DFT results

Compound, Space group, Method, Result
Ag2SrBaP2, P-3m1, r2SCAN+rVV10, electron effective mass mn* (density of states) 3.1 m_e; effective density of states in the conduction band at 300 K 1.4e+20 per cm³; energy separation to the next conduction band 0.34 eV; effective mass of holes 0.21 m_e; valence-band density-of-states effective mass 0.41 m_e; VB effective density of states at 300 K 6.6e+18 per cm³
AuRbC2, P4/mmm, r²SCAN, electron effective mass mn* (density of states) 1.7 m_e; effective density of states in the conduction band at 300 K 5.7e+19 per cm³; energy separation to the next conduction band 0.00 eV; effective mass of holes 0.77 m_e; valence-band density-of-states effective mass 2.7 m_e; VB effective density of states at 300 K 1.1e+20 per cm³
C16H14Cl2Mo2N6O5, P-1, r2SCAN+rVV10, electron effective mass mn* (density of states) 12 m_e; effective density of states in the conduction band at 300 K 1.1e+21 per cm³; energy separation to the next conduction band 0.56 eV; effective mass of holes 5.5 m_e; valence-band density-of-states effective mass 6.0 m_e; VB effective density of states at 300 K 3.7e+20 per cm³
LuAsO4, I41/amd, r²SCAN, electron effective mass mn* (density of states) 0.43 m_e; effective density of states in the conduction band at 300 K 7.2e+18 per cm³; energy separation to the next conduction band 2.05 eV; effective mass of holes 3.3 m_e; valence-band density-of-states effective mass 11 m_e; VB effective density of states at 300 K 9.8e+20 per cm³
AgCuK4Sb2, C2/m, r2SCAN+rVV10, electron effective mass mn* (density of states) 0.51 m_e; effective density of states in the conduction band at 300 K 9.2e+18 per cm³; energy separation to the next conduction band 0.27 eV; effective mass of holes 2.0 m_e; valence-band density-of-states effective mass 1.9 m_e; VB effective density of states at 300 K 6.3e+19 per cm³
Zr2LaF11, Ibam, r²SCAN, electron effective mass mn* (density of states) 5.9 m_e; effective density of states in the conduction band at 300 K 3.6e+20 per cm³; energy separation to the next conduction band 0.05 eV; effective mass of holes 9.7 m_e; valence-band density-of-states effective mass 9.6 m_e; VB effective density of states at 300 K 7.5e+20 per cm³
AcWO4, C2/c, r2SCAN+U, electron effective mass mn* (density of states) 1.5 m_e; effective density of states in the conduction band at 300 K 4.8e+19 per cm³; energy separation to the next conduction band of the same spin 0.84 eV; effective mass of holes 7.1 m_e; valence-band density-of-states effective mass 16 m_e; VB effective density of states at 300 K 1.7e+21 per cm³
CuLi3O3, P42/mnm, r²SCAN, electron effective mass mn* (density of states) 2.9 m_e; effective density of states in the conduction band at 300 K 1.2e+20 per cm³; energy separation to the next conduction band 0.00 eV; effective mass of holes 9.6 m_e; valence-band density-of-states effective mass 19 m_e; VB effective density of states at 300 K 2.1e+21 per cm³
CrMgTlF6, Ima2, r2SCAN+U, electron effective mass mn* (density of states) 7.8 m_e; effective density of states in the conduction band at 300 K 5.5e+20 per cm³; energy separation to the next conduction band of the same spin 0.49 eV; effective mass of holes 27 m_e; valence-band density-of-states effective mass 18 m_e; VB effective density of states at 300 K 2e+21 per cm³
C11H11N3O6S, Cc, r2SCAN+rVV10, electron effective mass mn* (density of states) 12 m_e; effective density of states in the conduction band at 300 K 1e+21 per cm³; energy separation to the next conduction band 0.00 eV; valence-band density-of-states effective mass 20 m_e; VB effective density of states at 300 K 2.3e+21 per cm³; splitting of the top two valence bands 0.00 eV
WCsAsO6, Ima2, r²SCAN, electron effective mass mn* (density of states) 1.4 m_e; effective density of states in the conduction band at 300 K 4.1e+19 per cm³; energy separation to the next conduction band 0.71 eV; effective mass of holes 2.8 m_e; valence-band density-of-states effective mass 3.0 m_e; VB effective density of states at 300 K 1.3e+20 per cm³
Li3Ni3MnO8, P-1, r2SCAN+U, electron effective mass mn* (density of states) 5.0 m_e; effective density of states in the conduction band at 300 K 2.8e+20 per cm³; energy separation to the next conduction band of the same spin 0.29 eV; effective mass of holes 3.7 m_e; valence-band density-of-states effective mass 6.3 m_e; VB effective density of states at 300 K 4e+20 per cm³
NpLiNa2I6, R3, r2SCAN+rVV10, electron effective mass mn* (density of states) 20 m_e; effective density of states in the conduction band at 300 K 2.3e+21 per cm³; energy separation to the next conduction band of the same spin 0.06 eV; spin splitting between the conduction band edges 0.81 eV; effective mass of holes 4.9 m_e; valence-band density-of-states effective mass 2.9 m_e
Fe2AgRbCl8, C2/m, r2SCAN+U+rVV10, electron effective mass mn* (density of states) 16 m_e; effective density of states in the conduction band at 300 K 1.6e+21 per cm³; energy separation to the next conduction band of the same spin 0.01 eV; effective mass of holes 13 m_e; valence-band density-of-states effective mass 8.5 m_e; VB effective density of states at 300 K 6.2e+20 per cm³
PbNa2Rb3F9, P-3m1, r²SCAN, electron effective mass mn* (density of states) 1.5 m_e; effective density of states in the conduction band at 300 K 4.6e+19 per cm³; energy separation to the next conduction band 4.84 eV; effective mass of holes 8.3 m_e; valence-band density-of-states effective mass 18 m_e; VB effective density of states at 300 K 1.9e+21 per cm³
C4H7AsO2S2, Fdd2, r2SCAN+rVV10, electron effective mass mn* (density of states) 5.0 m_e; effective density of states in the conduction band at 300 K 2.8e+20 per cm³; energy separation to the next conduction band 0.00 eV; effective mass of holes 3.2 m_e; valence-band density-of-states effective mass 7.6 m_e; VB effective density of states at 300 K 5.3e+20 per cm³
BaV10O15, Cmce, r2SCAN+U, electron effective mass mn* (density of states) 11 m_e; effective density of states in the conduction band at 300 K 9.1e+20 per cm³; energy separation to the next conduction band of the same spin 0.00 eV; valence-band density-of-states effective mass 24 m_e; VB effective density of states at 300 K 3e+21 per cm³; energy separation to the next valence band of the same spin 0.00 eV
KCuFeP2O8, P21/c, r2SCAN+U, electron effective mass mn* (density of states) 19 m_e; effective density of states in the conduction band at 300 K 2e+21 per cm³; energy separation to the next conduction band of the same spin 0.00 eV; effective mass of holes 16 m_e; valence-band density-of-states effective mass 10 m_e; VB effective density of states at 300 K 8.3e+20 per cm³
NiCuF4, P21/c, r2SCAN+U, electron effective mass mn* (density of states) 14 m_e; effective density of states in the conduction band at 300 K 1.3e+21 per cm³; energy separation to the next conduction band of the same spin 2.47 eV; effective mass of holes 6.4 m_e; valence-band density-of-states effective mass 9.9 m_e; VB effective density of states at 300 K 7.8e+20 per cm³
iron(II) dihydrogen diphosphate, C2/c, r2SCAN+U, electron effective mass mn* (density of states) 21 m_e; effective density of states in the conduction band at 300 K 2.5e+21 per cm³; energy separation to the next conduction band of the same spin 0.00 eV; valence-band density-of-states effective mass 28 m_e; VB effective density of states at 300 K 3.8e+21 per cm³; energy separation to the next valence band of the same spin 0.00 eV
C9H18ClN, P21, r2SCAN+rVV10, electron effective mass mn* (density of states) 1.4 m_e; effective density of states in the conduction band at 300 K 4.4e+19 per cm³; energy separation to the next conduction band 0.46 eV; effective mass of holes 39 m_e; valence-band density-of-states effective mass 19 m_e; VB effective density of states at 300 K 2.1e+21 per cm³
Na2SnP2O8, P-3, r²SCAN, electron effective mass mn* (density of states) 0.63 m_e; effective density of states in the conduction band at 300 K 1.3e+19 per cm³; energy separation to the next conduction band 2.10 eV; effective mass of holes 4.8 m_e; valence-band density-of-states effective mass 9.1 m_e; VB effective density of states at 300 K 6.9e+20 per cm³
In2Ag2TeSe3, C2, r2SCAN+rVV10, electron effective mass mn* (density of states) 0.066 m_e; effective density of states in the conduction band at 300 K 4.3e+17 per cm³; energy separation to the next conduction band 2.08 eV; effective mass of holes 0.50 m_e; valence-band density-of-states effective mass 0.62 m_e; VB effective density of states at 300 K 1.2e+19 per cm³
Zn4KAs2P, P4/mmm, r²SCAN, electron effective mass mn* (density of states) 0.67 m_e; effective density of states in the conduction band at 300 K 1.4e+19 per cm³; energy separation to the next conduction band 1.16 eV; effective mass of holes 0.56 m_e; valence-band density-of-states effective mass 3.5 m_e; VB effective density of states at 300 K 1.7e+20 per cm³
KNaV4O9·2H2O, C2/c, r2SCAN+U, electron effective mass mn* (density of states) 10 m_e; effective density of states in the conduction band at 300 K 8.2e+20 per cm³; energy separation to the next conduction band of the same spin 0.14 eV; effective mass of holes 12 m_e; valence-band density-of-states effective mass 13 m_e; VB effective density of states at 300 K 1.2e+21 per cm³
La5Si2BO13, Pm, r²SCAN, electron effective mass mn* (density of states) 15 m_e; effective density of states in the conduction band at 300 K 1.4e+21 per cm³; energy separation to the next conduction band 0.02 eV; effective mass of holes 5.8 m_e; valence-band density-of-states effective mass 7.1 m_e; VB effective density of states at 300 K 4.8e+20 per cm³
PuLaCs2O6, Fm-3m, r²SCAN, electron effective mass mn* (density of states) 23 m_e; effective density of states in the conduction band at 300 K 2.8e+21 per cm³; energy separation to the next conduction band of the same spin 0.00 eV; effective mass of holes 1.7 m_e; valence-band density-of-states effective mass 3.2 m_e; VB effective density of states at 300 K 1.4e+20 per cm³
C8H9NS, P21/c, r2SCAN+rVV10, electron effective mass mn* (density of states) 11 m_e; effective density of states in the conduction band at 300 K 9.8e+20 per cm³; energy separation to the next conduction band 0.00 eV; effective mass of holes 6.5 m_e; valence-band density-of-states effective mass 7.0 m_e; VB effective density of states at 300 K 4.7e+20 per cm³
(C6H8N4)I2, C2/m, r2SCAN+rVV10, electron effective mass mn* (density of states) 3.7 m_e; effective density of states in the conduction band at 300 K 1.8e+20 per cm³; energy separation to the next conduction band 0.64 eV; effective mass of holes 8.7 m_e; valence-band density-of-states effective mass 15 m_e; VB effective density of states at 300 K 1.4e+21 per cm³
CuAg2F4, Cmmm, r²SCAN, electron effective mass mn* (density of states) 4.7 m_e; effective density of states in the conduction band at 300 K 2.5e+20 per cm³; energy separation to the next conduction band of the same spin 0.34 eV; effective mass of holes 7.7 m_e; valence-band density-of-states effective mass 11 m_e; VB effective density of states at 300 K 9.6e+20 per cm³
Ca2Cs2Si3O9, Pc, r²SCAN, electron effective mass mn* (density of states) 0.49 m_e; effective density of states in the conduction band at 300 K 8.5e+18 per cm³; energy separation to the next conduction band 1.09 eV; effective mass of holes 22 m_e; valence-band density-of-states effective mass 19 m_e; VB effective density of states at 300 K 2e+21 per cm³
MnH4P2O4, R-3, r²SCAN, electron effective mass mn* (density of states) 3.5 m_e; effective density of states in the conduction band at 300 K 1.7e+20 per cm³; energy separation to the next conduction band of the same spin 0.01 eV; valence-band density-of-states effective mass 18 m_e; VB effective density of states at 300 K 2e+21 per cm³; energy separation to the next valence band of the same spin 0.00 eV